TaFeCoAl (space group F-43m) was studied in DFT-r2SCAN, where its mean Ta Bader volume equals 14.0 Å³, its mean Fe Bader volume equals 15.8 Å³, its mean Co Bader volume equals 15.7 Å³ and its mean Al Bader volume equals 6.6 Å³.
Within r2SCAN+rVV10, monoclinic ordered SrTe0.75S0.25 (space group P2/c) is found to have a mean Sr Bader volume of 20.3 Å³, a mean Te Bader volume of 51.6 Å³ and a mean S Bader volume of 40.2 Å³.